{"compound": "Hg₇S₂Te₅", "space_group": "R3m", "method": "PBEsol", "remark": "metallic, and in good metals electrons carry most of the heat; the lattice part leaves out scattering by electrons, so may be too high", "lowest optical phonon at the zone centre (negative if imaginary) [cm⁻¹]": 12.41, "mean lattice thermal conductivity at 300 K [W/(m K)]": 0.481, "lattice thermal conductivity across the c axis at 300 K [W/(m K)]": 0.451, "lattice thermal conductivity along the c axis at 300 K [W/(m K)]": 0.543, "mean lattice thermal conductivity at 300 K with a single isotope of each element [W/(m K)]": 0.482}
{"compound": "V₄InGeN₂", "space_group": "P6̄m2", "method": "PBEsol", "lowest optical phonon at the zone centre (negative if imaginary) [cm⁻¹]": 77.62, "resistivity from phonons at 300 K (in the basal plane) [μΩ cm]": 31.91, "resistivity from phonons at 300 K (along c) [μΩ cm]": 189.2, "electron-phonon coupling constant λ": 0.653, "electrons' mean free path at 300 K [nm]": 2.538}
{"compound": "YLuInO₂", "space_group": "I4mm", "method": "PBEsol", "lowest optical phonon at the zone centre (negative if imaginary) [cm⁻¹]": 60.81}
{"compound": "Zr₆PtZn", "space_group": "Pm3̄", "method": "MACE-MPA-0 (machine-learned potential)", "lowest optical phonon at the zone centre (negative if imaginary) [cm⁻¹]": 58.14}
{"compound": "AlGa₄N₅", "space_group": "I4/m", "method": "PET-OMAD-S+D3(BJ) (machine-learned potential)", "lowest optical phonon at the zone centre (negative if imaginary) [cm⁻¹]": 179.4}
{"compound": "Mg₅ZnSe₂Te₄", "space_group": "P3m1", "method": "PET-OMAD-S (machine-learned potential)", "lowest optical phonon at the zone centre (negative if imaginary) [cm⁻¹]": 19.18}
{"compound": "In2GaAlP4", "space_group": "Pm", "system": "-1% uniaxial strain along [010]", "method": "PET-OMAD-S (machine-learned potential)", "lowest optical phonon at the zone centre (negative if imaginary) [cm⁻¹]": 48.56}
{"compound": "In₃GaSe₂S₂", "space_group": "Cm", "system": "at 1.5 GPa", "method": "HSE06+D3(BJ)", "lowest optical phonon at the zone centre (negative if imaginary) [cm⁻¹]": 52.52}
{"compound": "TaNbV₄", "space_group": "F4̄3m", "system": "on the lattice of ZrNbV4", "method": "MACE-MPA-0 (machine-learned potential)", "lowest optical phonon at the zone centre (negative if imaginary) [cm⁻¹]": 131.3}
{"compound": "In4SbAs5", "space_group": "Imm2", "system": "on the lattice of In4GaAs5", "method": "SevenNet-l3i5 (machine-learned potential)", "lowest optical phonon at the zone centre (negative if imaginary) [cm⁻¹]": -39.48}
{"compound": "InAlBP₃", "space_group": "P3m1", "method": "r2SCAN", "lowest optical phonon at the zone centre (negative if imaginary) [cm⁻¹]": 66.85}
{"compound": "ZnTiTeO6", "space_group": "P312", "method": "PBEsol", "lowest optical phonon at the zone centre (negative if imaginary) [cm⁻¹]": 61.93, "mean electronic relative permittivity": 5.308, "long-wavelength refractive index (mean over directions)": 2.304, "birefringence (extraordinary less ordinary index)": -0.365}
{"compound": "TaZrC", "space_group": "P3m1", "system": "on the lattice of HfZrC", "method": "PET-OMAD-S (machine-learned potential)", "lowest optical phonon at the zone centre (negative if imaginary) [cm⁻¹]": 162.0}
{"compound": "Mg₃HgS₄", "space_group": "Cmmm", "method": "r2SCAN", "lowest optical phonon at the zone centre (negative if imaginary) [cm⁻¹]": 63.61}
{"compound": "Mg₃SrO₄", "space_group": "Cmmm", "method": "PBEsol", "lowest optical phonon at the zone centre (negative if imaginary) [cm⁻¹]": 134.3}
{"compound": "Sc₂Si₄O₁₁", "space_group": "P1̄", "system": "on the lattice of Al2Si4O11", "method": "HSE06+D3(BJ)", "lowest optical phonon at the zone centre (negative if imaginary) [cm⁻¹]": -187.9}
{"compound": "HfSnO₄", "space_group": "Cmmm", "system": "at 2.5 GPa", "method": "r2SCAN", "lowest optical phonon at the zone centre (negative if imaginary) [cm⁻¹]": 119.8, "mean lattice thermal conductivity at 300 K [W/(m K)]": 35.81, "mean lattice thermal conductivity at 300 K with a single isotope of each element [W/(m K)]": 36.54}
{"compound": "Al₂In₂PAsSb₂", "space_group": "Fmm2", "system": "+2% uniaxial strain along [100], other dimensions held", "method": "PBEsol", "lowest optical phonon at the zone centre (negative if imaginary) [cm⁻¹]": 58.44}
{"compound": "AlGaO₂Cl₂", "space_group": "Pmm2", "method": "rVV10", "lowest optical phonon at the zone centre (negative if imaginary) [cm⁻¹]": 109.0}
{"compound": "BaGe2Sn3", "space_group": "P6/mmm", "method": "PBEsol", "lowest optical phonon at the zone centre (negative if imaginary) [cm⁻¹]": 24.62}
{"compound": "Mg₃ZnO₄", "space_group": "P4/nmm", "system": "-0.75% biaxial strain in the (001) plane", "method": "PBEsol", "lowest optical phonon at the zone centre (negative if imaginary) [cm⁻¹]": 89.50, "mean lattice thermal conductivity at 300 K [W/(m K)]": 19.40, "lattice thermal conductivity across the c axis at 300 K [W/(m K)]": 21.87, "lattice thermal conductivity along the c axis at 300 K [W/(m K)]": 14.45, "mean lattice thermal conductivity at 300 K with a single isotope of each element [W/(m K)]": 20.16}
{"compound": "Pb₃HgSnS₅", "space_group": "R3m", "method": "PBEsol", "lowest optical phonon at the zone centre (negative if imaginary) [cm⁻¹]": 33.14}
{"compound": "MgLa₂InN", "space_group": "P4/mmm", "method": "HSE06", "lowest optical phonon at the zone centre (negative if imaginary) [cm⁻¹]": 46.37}
{"compound": "Ca₂CdTeO₆", "space_group": "R3", "method": "PBEsol", "lowest optical phonon at the zone centre (negative if imaginary) [cm⁻¹]": 120.4, "mean electronic relative permittivity": 4.230, "long-wavelength refractive index (mean over directions)": 2.057, "birefringence (extraordinary less ordinary index)": -0.019}